First-principles data

Sn₂PdLi₂ (I4₁/amd) by DFT-r2SCAN -> total magnetic moment per atom 0.00 μB per atom
PdFeKF₆ (Pmma) by DFT-HSE06 -> total magnetic moment per atom 0.00 μB per atom
VNa₃O₄ (R3c) by DFT-r2SCAN -> total magnetic moment per atom 0.00 μB per atom
TaNa₂Cs₃O₅ (P1̄) by DFT-r2SCAN -> total magnetic moment per atom 0.00 μB per atom
TaO2F (P21/c) by r²SCAN+rVV10 -> total magnetic moment per atom 0.00 μB per atom
NaReO4 (P6222) by DFT-PBE -> total magnetic moment per atom 0.00 μB per atom
CdSnSb2 (Pmc21) by r²SCAN+rVV10 -> total magnetic moment per atom 0.00 μB per atom
FeF₄ (C2/c) by r²SCAN+U -> total magnetic moment per atom 0.00 μB per atom
LaB₃N₄ (P6̄2c) by DFT-r2SCAN -> total magnetic moment per atom 0.00 μB per atom
Li2Au2Sn (R-3m) by DFT-PBEsol -> total magnetic moment per atom 0.00 μB per atom
Cu₅LiBr₆ (P3m1) by optB86b-vdW -> total magnetic moment per atom 0.00 μB per atom
ZnP5S3 (P-1) by r²SCAN+rVV10 -> total magnetic moment per atom 0.00 μB per atom
SrLaMgOsO6 (R3) by DFT-r2SCAN -> total magnetic moment per atom 0.00 μB per atom
WLi₃O₃N (P6₃mc) by DFT-r2SCAN -> total magnetic moment per atom 0.00 μB per atom
ZrTiS4 (P2/m) by r²SCAN+D4 -> total magnetic moment per atom 0.00 μB per atom
ZrMgBr₃Cl₃ (P3̄1m) by DFT-PBE -> total magnetic moment per atom 0.00 μB per atom